DFT results

La3AgSiS7 (space group #173), at 300 K
functional: r2SCAN meta-GGA
median velocity of phonons carrying heat along the best-conducting direction: 1.7 km/s
median relaxation time of heat-carrying phonons along the highest-κ direction: 14 ps

CsZr2(AsO4)3 (space group #167), at 300 K
functional: r2SCAN meta-GGA
median group speed of heat-conducting phonon modes: 2.2 km/s

RbAgTe (space group #194), at 300 K
functional: r2SCAN+rVV10
median velocity of phonons carrying heat along the best-conducting direction: 1.5 km/s
median relaxation time of heat-carrying phonons along the highest-κ direction: 12 ps

O1-NiO2, at 300 K
functional: r2SCAN+U+rVV10
κ-weighted median phonon group velocity for transport along the least conductive direction: 1.5 km/s
median phonon scattering time for heat-carrying modes in the direction of poorest heat conduction: 31 ps

BiCuO3 (space group #14), at 600 K
functional: r2SCAN meta-GGA
κ-weighted median phonon group velocity for transport along the least conductive direction: 1.3 km/s
median phonon scattering time for heat-carrying modes in the direction of poorest heat conduction: 11 ps

In2S5 (space group Cc), at 300 K
functional: r2SCAN+rVV10
κ-weighted median phonon group velocity for transport along the least conductive direction: 1.3 km/s
median phonon scattering time for heat-carrying modes in the direction of poorest heat conduction: 8.8 ps

BaB2Se4 (space group #9), at 600 K
functional: r2SCAN+rVV10
κ-weighted median phonon group velocity for transport along the least conductive direction: 1.1 km/s
median phonon scattering time for heat-carrying modes in the direction of poorest heat conduction: 4.1 ps

O3-NaCoO2, at 600 K
functional: r2SCAN+U
κ-weighted median phonon group velocity for transport along the least conductive direction: 2.7 km/s
median phonon scattering time for heat-carrying modes in the direction of poorest heat conduction: 6.5 ps